In2O3 (Pbcn, orthorhombic); r2SCAN+D3(BJ)-ATM; volume of the conventional unit cell: 245.4 Å³; number of formula units Z: 4
SrAlF5 (Pnma, orthorhombic); DFT-r2SCAN; volume of the unit cell (Z = 4): 408.0 Å³
Sc6Ru3Zn3BC2 (C2/m); PET-OMat-S (machine-learned potential); unit-cell volume (Z = 2): 492.0 Å³
Th2Ga (I4/mcm, tetragonal); DFT-PBEsol; unit cell volume (12 atoms): 317.8 Å³
AlCo2Ni (P21/m, monoclinic); PET-OMat-S (machine-learned potential); unit cell volume (Z = 2): 91.95 Å³
CdAl4As4S (R3m, rhombohedral); DFT-r2SCAN; unit cell volume (hexagonal axes, Z = 3): 698.1 Å³; volume per atom: 23.27 Å³
CsY4Th3As6Te2 (R-3m); DFT-r2SCAN; conventional cell volume (hexagonal axes, Z = 3): 1382 Å³; volume per atom: 28.79 Å³
LiFeO2 (Pmmn); r2SCAN+U; cell volume V: 72.40 Å³; number of atoms in the cell: 8
Hf2NbGe (P4/mmm, tetragonal); HISS; cell volume V (Z = 1): 75.94 Å³; volume per atom: 18.98 Å³
Y3Pd5Cu2 (P4/mbm, tetragonal); DFT-r2SCAN; unit-cell volume (Z = 2): 360.6 Å³
Mg2Co6C (Fm-3m); DFT-r2SCAN; volume of the unit cell: 405.4 Å³; number of atoms in the cell: 36
Ba2Mn3O8 (C2/m, monoclinic); DFT-r2SCAN; unit cell volume: 351.3 Å³; number of atoms in the cell: 26
Sc4AlInSe2 (P2/m, monoclinic); DFT-PBEsol; unit cell volume: 168.9 Å³; number of formula units Z: 1; volume per atom: 21.12 Å³
NbVS4 (P-6m2, hexagonal); DFT (LDA); volume of the unit cell (6 atoms): 103.5 Å³
Cs4V2O7 (C2/m, monoclinic); DFT-r2SCAN; cell volume: 567.1 Å³; number of formula units Z: 2; volume per atom: 21.81 Å³
Y10Ge3Se7 (C2/m, monoclinic); DFT-r2SCAN; volume of the unit cell (Z = 2): 980.4 Å³
γ-Ca2SiO4; DFT-PBEsol; cell volume: 382.0 Å³; number of formula units Z: 4
TiAs2 (Pnnm); DFT-r2SCAN; unit-cell volume: 412.8 Å³; number of atoms in the cell: 24
RbSrPS4 (P21/m); r2SCAN+rVV10; unit cell volume: 371.6 Å³; number of formula units Z: 2
NbOI3 (Cm, monoclinic); r2SCAN+rVV10; volume of the conventional unit cell: 345.1 Å³; number of atoms in the cell: 10; volume per atom: 34.51 Å³
In5GaNAs5 (Cm, monoclinic); MACE-MPA-0 (machine-learned potential); unit cell volume: 623.7 Å³; number of formula units Z: 2
PtPdCo2Ni2 (Imm2); EAM (force field); unit cell volume: 146.7 Å³; number of atoms in the cell: 12
MgZrRu4 (F-43m, cubic); OFR2; volume of the conventional unit cell: 379.3 Å³; number of formula units Z: 4
Zn2V4O9 (P-1, triclinic); r2SCAN+U; conventional cell volume: 302.1 Å³; number of formula units Z: 2
SrLa4Ge3 (P-6c2, hexagonal); DFT-r2SCAN; volume of the unit cell: 499.7 Å³; number of atoms in the cell: 16
HfTi4C2N3 (C2/m, monoclinic); DFT-PBEsol; unit cell volume: 200.5 Å³; number of formula units Z: 2
BeTiN2 (P3m1); r2SCAN+rVV10; unit-cell volume (Z = 1): 35.20 Å³
Al2Ru (Fm-3m); PET-OMat-S (machine-learned potential); unit cell volume: 201.4 Å³; number of atoms in the cell: 12
Y4CoIn (F-43m, cubic); DFT-r2SCAN; cell volume: 2501 Å³; number of atoms in the cell: 96; volume per atom: 26.05 Å³
La4SbAsTe2 (P2/m, monoclinic); r2SCAN+rVV10; unit-cell volume: 263.7 Å³; number of atoms in the cell: 8
LaBiTh2O4 (P4/nmm, tetragonal); DFT-HSE06; unit cell volume (Z = 2): 304.3 Å³; volume per atom: 19.02 Å³
SbN3 (R3, rhombohedral); MACE-MPA-0 (machine-learned potential); cell volume (hexagonal axes, 12 atoms): 172.7 Å³